{"formula": "EuMoO3N", "sg": "Cc, No. 9", "xc": "r²SCAN", "volume of the unit cell (Z = 4) [Å³]": 315.1}
{"formula": "Nd2(SO4)3", "sg": "C2/c, No. 15", "xc": "HSE", "volume of the unit cell (Z = 4) [Å³]": 965.6, "volume per atom [Å³]": 14.20}
{"formula": "Sc9In2Ga", "sg": "P4/mmm, No. 123", "xc": "r²SCAN", "volume of the unit cell [Å³]": 270.0, "number of formula units Z": 1, "volume per atom [Å³]": 22.50}
{"formula": "Sr", "sg": "Im-3m, No. 229", "xc": "PET-OMAD-S (machine-learned potential)", "volume of the unit cell [Å³]": 102.1, "number of atoms in the cell": 2}
{"formula": "Ga2PCl", "sg": "P3m1, No. 156", "xc": "DFT-LDA", "volume of the unit cell (Z = 4) [Å³]": 397.0}
{"formula": "C49 TiSi2", "sg": "Cmcm", "xc": "GGA-PBE", "volume of the unit cell (Z = 4) [Å³]": 172.7}
{"formula": "Zr7Cr6", "sg": "R-3m, No. 166", "xc": "MACE-MPA-0 (machine-learned potential)", "volume of the unit cell (hexagonal axes) [Å³]": 699.7, "number of atoms in the cell": 39}
{"formula": "Y2HfN3", "sg": "I4/mmm, No. 139", "xc": "PET-OMAD-S (machine-learned potential)", "volume of the unit cell (Z = 2) [Å³]": 157.8}
{"formula": "LaCoAl", "sg": "Pbcm, No. 57", "xc": "r²SCAN", "volume of the unit cell [Å³]": 239.8, "number of formula units Z": 4}
{"formula": "Sn4OF6", "sg": "P212121, No. 19", "xc": "HSE", "volume of the unit cell [Å³]": 929.8, "number of atoms in the cell": 44}
{"formula": "Ta3Ti3Ge2Si", "sg": "P-62m, No. 189", "xc": "DFT-LDA", "volume of the unit cell [Å³]": 138.6, "number of formula units Z": 1}
{"formula": "Mg3ZnTe4", "sg": "P-43m, No. 215", "xc": "GGA-PBEsol", "volume of the unit cell [Å³]": 255.7, "number of formula units Z": 1}